Formula & Space group & System & Theory & Remark & Result \\
\hline
In (001) contact to single-layer GaSe & - & - & r²SCAN+rVV10 with HSE06 band edges & this method failed a lab check: a barrier's change between two contacts, against spectra & electron barrier 0.695 eV; hole barrier 2.29 eV \\
Ga3LaCaS7 & P21 & S-site vacancy (V_{S}), under growth conditions most conducive to the defect, on the 2a site at (0.19, 0.0, 0.11) & r²SCAN with HSE06 band edges & further charges may be stable & formation energy with Fermi level at valence band top (charge +2) -1.55 eV; formation energy with Fermi level at valence band top (charge +1) -0.05 eV; formation energy with Fermi level at valence band top (charge 0) 1.26 eV \\
(110)-oriented Rh2Y surface & Fd-3m & terminated by a half-occupied layer of Rh over YRh & DFT (r2SCAN) & - & surface energy 1.94 J/m² \\
Zr3O3N2 & Cmc21 & - & DFT (r2SCAN) & - & energy above hull 67 meV/atom; cohesive energy 7.24 eV/atom; density 5.05 g/cm³ \\
non-crystalline arsenic-sulfur (26 at.% As and 74 at.% S) & - & - & r²SCAN+D3 & a learned potential made the glass & formation energy -0.011 eV/atom \\
Al3Zn2NiY3 & P-62m & - & DFT (r2SCAN) & metallic, and in good metals electrons carry most of the heat & electronic thermal conductivity by Wiedemann Franz at 300 K 15 W/(m K); bulk over shear modulus 1.65; longitudinal sound speed 5.49 km/s; transverse sound speed 3.18 km/s; mean sound speed 3.52 km/s; Debye temperature 390 K; minimum lattice thermal conductivity 0.91 W/(m K) \\
Be (0001) on top of Te (10-10) & - & - & r²SCAN+rVV10 & this method failed a lab check: work of separation & work of separation 0.66 J/m² \\
C5H6N2O2S & P-1 & - & r²SCAN+rVV10 & - & nearest neighbours (H–N) 1.03 Å; nearest neighbours (C–H) 1.09 Å; nearest neighbours (C–O) 1.21 Å; nearest neighbours (C–N) 1.37 Å; nearest neighbours (C–S) 1.65 Å \\
SrLa3Al8 & P3m1 & - & DFT (r2SCAN) & - & resistivity from phonons at 300 K (in the basal plane) 68.57 μΩ cm; resistivity from phonons at 300 K (along c) 64.19 μΩ cm; electron-phonon coupling constant λ 0.553; electrons' mean free path at 300 K 3.702 nm \\
kermesite (Sb2OS2) & P-1 & - & r²SCAN+rVV10 and r²SCAN & - & strongest infrared line 572 cm-1; strongest infrared line's intensity 913 km/mol; total infrared intensity 4275 km/mol; highest polar longitudinal frequency 630 cm-1 \\
Au2Ag3Y4 & P-3m1 & - & DFT (r2SCAN) & - & colour CIELAB (L*) 79; colour CIELAB (a*) -3; colour CIELAB (b*) 20; colour CIELAB (C*) 20 \\
Li4O6 & Cc & - & DFT (r2SCAN) & elastically unstable & density 2.22 g/cm³ \\
Mo3TaSe7Te & P3m1 & - & HSE06+D3(BJ) & - & bulk modulus 67 GPa \\
Si2N2O & Cmc21 & B on Si's site next to a vacancy of N & hybrid DFT (HSE06) & B_Si–v_N can rearrange into a lower defect; shallow levels aren't counted & lowest stable charge -2 e \\
Mo2FePt & P4/mmm & - & DFT (r2SCAN) & - & reflectance (450 nm) 64 %; reflectance (550 nm) 62 %; reflectance (633 nm) 65 %; reflectance (650 nm) 65 % \\
amorphous Ta52Pb48 oxide & - & - & r²SCAN+rVV10 & a learned potential made the glass & density 8.053 g/cm³; Young's modulus 44.5 GPa; mean coordination of the cations 5.52; mean bond length 2.223 Å; formation energy -2.45 eV/atom \\